DFT results

r2SCAN meta-GGA run on Ca2 Cl2 O1 [Ibam] finished: energy separation to the next conduction band at the CBM = 1.41 eV, minimum splitting between the top two valence bands near the VBM = 0.21 eV, smallest principal effective mass of holes = 1.31 m₀, splitting between the spin-up and spin-down valence band maxima = 0.00 eV, vertical energy spacing from the valence band edge to the next band below = 0.35 eV